DFT results

## Ba₂EuReO₆ (Fm3̄m, cubic)
r2SCAN results
frequency of the uppermost O NQR line: 0.221 MHz

## spinel CoFe2O4 (Fd-3m)
r2SCAN+U results
frequency of the uppermost O NQR line: 0.454 MHz

## K2ThTeO6 (Fm-3m)
r2SCAN results
frequency of the uppermost O NQR line: 1.96 MHz

## Sr₂FeSnO₆ (Fm3̄m, cubic)
r2SCAN+U results
frequency of the uppermost O NQR line: 2.11 MHz

## Sr₂ZrSnO₆ (Fm3̄m, cubic)
r2SCAN results
frequency of the uppermost O NQR line: 0.626 MHz